Simulation summary

r²SCAN gives Au4BiGa (C2/m) a nearest-neighbour Au–Ga distance of 2.56 Å and a nearest-neighbour Au–Bi distance of 2.89 Å.
r²SCAN gives CCe2Sc2Si2 (I4/mmm) a reflectance at a wavelength of 450 nm of 44 %, a reflectance at a wavelength of 550 nm of 42 %, a reflectance at a wavelength of 633 nm of 43 % and a reflectance at a wavelength of 650 nm of 43 %.
r2SCAN+rVV10 gives CsLiPo2Zn (I-4m2) a formation energy relative to the convex hull of 0.0 meV per atom, an energy of cohesion of 2.65 eV/atom, a ρ_calc of 6.29 g cm⁻³ and an E_form (SOC) of -0.775 eV/atom.
r²SCAN predicts that LaHfNi10 (Pmmm) has a shortest Ni–Ni bond length of 2.33 Å, a nearest-neighbour Hf–Ni distance of 2.66 Å and a nearest-neighbour La–Ni distance of 2.85 Å.
HSE06 with spin–orbit coupling predicts that conduction-band electrons in Al2BaSe2Te2 (Cccm) has a S (300 K, doping 1e+18 cm⁻³) of -383 μV K⁻¹, a S (300 K, doping 1e+19 cm⁻³) of -194 μV K⁻¹, a S (300 K, doping 1e+20 cm⁻³) of -61 μV K⁻¹ and a S (300 K, doping 1e+21 cm⁻³) of -38 μV K⁻¹.
r²SCAN predicts that Zr3V3C (Fd-3m) has a formation energy relative to the convex hull of 88 meV per atom, an energy of cohesion of 5.76 eV/atom and a ρ_calc of 6.26 g cm⁻³.
r²SCAN gives ordered BeSe0.5S0.5 (I-42d) (at 600 kelvin) a κ_L ∥ a (within one 100 nm grain) of 11 W/mK, a b-axis lattice thermal conductivity of a single 100 nm grain of 11 W/mK and a lattice thermal conductivity along the c axis within a single 100 nm grain of 12 W/mK.
HSE06 with spin–orbit coupling predicts that electrons in Cu2CdSnTe2Se2 (Fmm2) has a S (900 K, doping 1e+18 cm⁻³) of -192 μV K⁻¹, a S (900 K, doping 1e+19 cm⁻³) of -253 μV K⁻¹ and a S (900 K, doping 1e+20 cm⁻³) of -117 μV K⁻¹.